| Crystal | Symmetry | Case | Theory | Remark | r2SCAN H₂* dissociation barrier [eV] | E_a(H₂(g) dissociative adsorption, r2SCAN) [eV] | Dissociative chemisorption energy of H₂ with fragments on neighbouring sites at the r²SCAN level [eV] | E_TS for H₂ dissociation in r2SCAN [eV] |
|---|---|---|---|---|---|---|---|---|
| orthorhombic Sn₃Tl₃Gd₂ | Pmmm | (001) surface plane | r²SCAN | on the GdSn side of (001), next to Gd and Sn | 0.78 | 0.59 | 0.35 | 0.59 |